DFT results

## orthorhombic TaCs2PAs (Immm)
DFT (PBE) results
unit cell volume (10 atoms): 382.2 Å³

## tetragonal ZnK3Cl5 (I4/mcm)
r²SCAN+rVV10 results
unit cell volume: 956.5 Å³
number of formula units Z: 4

## cubic Pb2CsFrF6 (Fm-3m)
r2SCAN meta-GGA results
unit cell volume: 909.3 Å³
number of formula units Z: 4
volume per atom: 22.73 Å³

## hexagonal Al2NiZr6 (P-62m)
r2SCAN meta-GGA results
unit cell volume: 182.7 Å³
number of formula units Z: 1

## rhombohedral Ni3CoSi4 (R3)
r2SCAN meta-GGA results
unit cell volume (hexagonal axes): 261.7 Å³
number of atoms in the cell: 24
volume per atom: 10.90 Å³

## trigonal SnTlAgF6 (P312)
SevenNet-l3i5 (machine-learned potential) results
unit cell volume: 183.3 Å³
number of atoms in the cell: 9
volume per atom: 20.37 Å³

## hexagonal Bi3In2Sb (P-6m2)
DFT-LDA results
unit cell volume (6 atoms): 173.0 Å³

## orthorhombic SrRb2Cl4 (Pbam)
r²SCAN+rVV10 results
unit cell volume (14 atoms): 467.0 Å³